Crystal & Space group & Method & Theoretical bandgap [eV] \\
\hline
Li$_{5}$CaMgBi$_{3}$ & Cm & HSE06 hybrid DFT & 1.21 \\
MgS & Pm-3n & HSE06 hybrid DFT & 4.07 \\
Ca$_{2}$HfO$_{4}$ & Pbam & r2SCAN+U & 4.37 \\
K$_{4}$ZnSb$_{2}$ & R$\bar{3}$m & HSE06 hybrid DFT & 1.55 \\